First-principles data

Q: What does r2SCAN give for Li3Ra2TaN4 (space group No. 15)?
A: The energy spacing of the two uppermost valence bands is 0.01 eV.

Q: What does r2SCAN give for DyAsTe (space group No. 62)?
A: The energy spacing of the two uppermost valence bands is 0.00 eV.

Q: What does r2SCAN give for NaSr3TaO6 (space group No. 167)?
A: The energy spacing of the two uppermost valence bands is 0.00 eV.

Task: estimate the r2SCAN+rVV10 result for Tl3ZnBr5 (space group No. 140).
Answer: energy spacing of the two uppermost valence bands 0.00 eV

Task: estimate the r2SCAN+rVV10 result for SrSn2Te3 (space group Pmc21).
Answer: energy spacing of the two uppermost valence bands 0.08 eV

Task: estimate the r2SCAN result for ZrSn2O6 (space group No. 162).
Answer: energy spacing of the two uppermost valence bands 0.00 eV

Q: What does r2SCAN+rVV10 give for YAuSnTe3 (space group No. 62)?
A: The energy spacing of the two uppermost valence bands is 0.11 eV.

Q: What does r2SCAN+rVV10 give for C2H6BF4N5 (space group P-1)?
A: The energy spacing of the two uppermost valence bands is 0.12 eV.

Task: estimate the r2SCAN+rVV10 result for C16H10I2O2 (space group No. 15).
Answer: energy spacing of the two uppermost valence bands 0.00 eV

Q: What does r2SCAN give for CaNbVO6 (space group No. 163)?
A: The energy spacing of the two uppermost valence bands is 0.00 eV.

Task: estimate the r2SCAN result for NdTbCu2O2Te2 (space group No. 99).
Answer: energy spacing of the two uppermost valence bands 0.00 eV

Q: What does r2SCAN give for Sr6Au(CN2)2N3 (space group No. 18)?
A: The energy spacing of the two uppermost valence bands is 0.00 eV.